Computed values

compound  symmetry  method  result
NiV2Te2O10  P-1  r2SCAN+U  unit cell volume 178.7 Å³; number of formula units Z 1; volume per atom 11.91 Å³
BiAsTe2Se  R3m  r2SCAN+rVV10  cell volume V (hexagonal axes) 443.4 Å³; number of formula units Z 3
Cu2MgS2  P-3m1  r2SCAN  volume of the conventional unit cell (5 atoms) 77.25 Å³
La2Zn6SnGe2  Amm2  r2SCAN  unit cell volume (Z = 2) 441.9 Å³; volume per atom 20.08 Å³